DFT results

According to DFT-HSE06, triclinic Be2Li2SiS5 (P1) has an energy of formation of -1.13 eV/atom.
According to r2SCAN+rVV10, C24H24N4O4Si (P-1) has an energy of formation of -0.22 eV/atom.
According to DFT-r2SCAN, CaUV2O9 (Pmn21) has an energy of formation of -2.98 eV/atom.
According to DFT-r2SCAN, orthorhombic Zr2HfN4 (Imma) has an energy of formation of -1.80 eV/atom.
According to DFT-PBEsol, BaCaAu2P2 (P-3m1) has an energy of formation of -0.94 eV/atom.
According to DFT-r2SCAN, Ti5TaO12 (C2/m) has an energy of formation of -3.27 eV/atom.
At the DFT-r2SCAN level, CuZnGaF6 (P-31c) shows an energy of formation of -2.34 eV/atom.
According to r2SCAN+rVV10, orthorhombic PbSrBa2S4 (Imma) has an energy of formation of -2.00 eV/atom.
At the r2SCAN-L level, monoclinic Mo3Ti4 (C2/m) (remark: doubtful: it includes the strain energy of another functional's geometry) shows an energy of formation of -0.10 eV/atom.
At the DFT-r2SCAN level, tetragonal HfAu2O5 (I41/amd) shows an energy of formation of -1.23 eV/atom.
According to mBEEF, tetragonal AuSrO2 (P4/mmm) has an energy of formation of -1.62 eV/atom.
At the DFT-r2SCAN level, orthorhombic Mo2TaB4 (Immm) shows an energy of formation of -0.60 eV/atom.
According to r2SCAN+rVV10, CH6CdCl3N3 (Pnma) has an energy of formation of -0.68 eV/atom.
According to DFT-r2SCAN, hexagonal Hf3C2Sb (P63/mmc) has an energy of formation of -0.93 eV/atom.
According to MACE-MPA-0 (machine-learned potential), tetragonal Al2Ba2O5 (P4/mmm) has an energy of formation of -2.87 eV/atom.
At the SevenNet-l3i5 (machine-learned potential) level, Zn5Ag3Al4 (Cm) shows an energy of formation of -0.04 eV/atom.
According to r2SCAN+D4, eta-Ni2Ti4O has an energy of formation of -1.16 eV/atom.
According to DFT-r2SCAN, orthorhombic InFe2Zr2 (Cmmm) has an energy of formation of -0.17 eV/atom.
According to DFT-r2SCAN, trigonal Mg5CaP4 (P-3m1) has an energy of formation of -0.96 eV/atom.
At the r2SCAN+rVV10 level, monoclinic SrKPTe4 (P21/m) shows an energy of formation of -0.80 eV/atom.
According to DFT-HSE06, orthorhombic Mg8SeTe7 (Pmm2) has an energy of formation of -1.08 eV/atom.
At the DFT-r2SCAN level, monoclinic HfCaSiO5 (C2/c) shows an energy of formation of -3.47 eV/atom.
According to DFT-r2SCAN, CaIrIn2Ga2 (Pmma) has an energy of formation of -0.55 eV/atom.
At the r2SCANh level, RbAuPo (P63/mmc) shows an energy of formation of -0.69 eV/atom.
At the DFT-HSE06 level, In2AlSb3 (Cmcm) (remark: doubtful: it includes the strain energy of another functional's geometry) shows an energy of formation of 0.01 eV/atom.
According to DFT-r2SCAN, VCrB2 (Cm) has an energy of formation of -0.65 eV/atom.
According to PET-OMat-S (machine-learned potential), trigonal GaIn5N6 (P31m) has an energy of formation of -0.05 eV/atom.
At the PET-OMat-S (machine-learned potential) level, BaCaNb2B8 (Immm) shows an energy of formation of -0.34 eV/atom.
At the rev-vdW-DF2 level, monoclinic POFCl2 (P21/c) shows an energy of formation of -1.61 eV/atom.
At the r2SCAN+U level, rock-salt MnO (Fm-3m) shows an energy of formation of -1.97 eV/atom. When it is measured, the formation enthalpy is -92 kcal/mol (manganosite, 298 K).
According to DFT-PBEsol, LaTlSe2 (R-3m) has an energy of formation of -1.39 eV/atom.
At the r2SCAN+U level, monoclinic Y3VO8H3 (P21/m) shows an energy of formation of -2.89 eV/atom.